Compound & Functional & Remark & Mass density ρm [g/cm^3] & Young's modulus [GPa] & Average coordination number of the cations & Average distance between bonded atoms [angstrom] & ΔE_form [eV atom⁻¹] \\
\hline
amorphous Al65Si35 oxynitride with 7% N & r2SCAN+rVV10 & a learned potential made the glass & 2.865 & 131.150 & 4.329 & 1.759 & -2.945 \\